Computed values

crystal	space group	theory	remark	net magnetic moment [μB/formula unit]
Sn2SeS	P21/m	r2SCAN+rVV10	-	0.00
PtSbS	No. 198	r2SCAN meta-GGA	-	0.00
Ti3Nb2N4	No. 164	r2SCAN meta-GGA	-	0.00
Ca3Fe2O5I2	I4/mmm	DFT (PBEsol)	other calculations of this phase find no net moment	6.48
Ca2RuIrO6	C2/m	M06-SX	doubtful; other calculations of this phase find no net moment	1.00
CaAcN2H	R3m	r2SCAN+rVV10	-	0.00
SrCaSn	No. 62	r2SCAN+rVV10	-	0.00
Cu2Be2O5	C2	r2SCAN meta-GGA	the magnetic order is undecided	1.40